Computed values

When Al2CS (I-42d, #122) is calculated with r²SCAN, the energy separation between the two highest valence bands is 0.00 eV.
We ran r2SCAN+rVV10 on C30H12F6N2O2S4 (P-1, #2) and found that its energy separation between the two highest valence bands is 0.11 eV.
When Cs2HBr (R3m, #160) is calculated with r2SCAN+rVV10, the energy separation between the two highest valence bands is 1.40 eV.
We ran r2SCAN+rVV10 on NdBrF2 (R-3m, #166) and found that its energy separation between the two highest valence bands is 0.00 eV.
We ran r2SCAN+rVV10 on C6H6F4N2O3 (P21) and found that its energy separation between the two highest valence bands is 0.00 eV.
We ran r2SCAN+rVV10 on C12H12BiCl3N2 (P-1) and found that its energy separation between the two highest valence bands is 0.02 eV.
When Tl2CeMgSe4 (P2/m) is calculated with r2SCAN+rVV10, the energy separation between the two highest valence bands is 0.48 eV.
When PBr3 (Pnma) is calculated with r2SCAN+rVV10, the energy separation between the two highest valence bands is 0.00 eV.
When RaY2F8 (C2/m, #12) is calculated with r²SCAN, the energy separation between the two highest valence bands is 0.19 eV.
When holmium oxysulfide (P-3m1, #164) is calculated with r²SCAN, the energy separation between the two highest valence bands is 0.00 eV.
We ran r²SCAN on calcium carbodiimide (Pnma, #62) and found that its energy separation between the two highest valence bands is 0.00 eV.
When K7NbP4 (Pmn21, #31) is calculated with r2SCAN+rVV10, the energy separation between the two highest valence bands is 0.00 eV.
We ran r²SCAN on BaSr3Si2 (Pmc21) and found that its energy separation between the two highest valence bands is 0.16 eV.
When AgMgF3 (R-3c, #167) is calculated with r²SCAN, the energy separation between the two highest valence bands is 0.00 eV.
We ran r2SCAN+rVV10 on C6H9NO6 (Cc, #9) and found that its energy separation between the two highest valence bands is 0.00 eV.
We ran r2SCAN+rVV10 on C12H13Cl3N4O (P-1, #2) and found that its energy separation between the two highest valence bands is 0.01 eV.
When C8H16FeN4Na2O4S2 (P21/c, #14) is calculated with r2SCAN+rVV10, the energy separation between the two highest valence bands is 0.00 eV.
We ran r²SCAN on cadmium selenite (Pnma, #62) and found that its energy separation between the two highest valence bands is 0.00 eV.
When Ga4SnSe7 (Pc, #7) is calculated with r2SCAN+rVV10, the energy separation between the two highest valence bands is 0.00 eV.
We ran r²SCAN on SrEr2O4 (Pnma, #62) and found that its energy separation between the two highest valence bands is 0.00 eV.
When KCdAuS2 (P2/c, #13) is calculated with r2SCAN+rVV10, the energy separation between the two highest valence bands is 0.36 eV.
When MgMo3S4 (P-1, #2) is calculated with r²SCAN, the energy separation between the two highest valence bands is 0.12 eV.
When Cs6AlAs3 (P21/m) is calculated with r2SCAN+rVV10, the energy separation between the two highest valence bands is 0.01 eV.
When RbKH2 (R-3m) is calculated with r²SCAN, the energy separation between the two highest valence bands is 0.36 eV.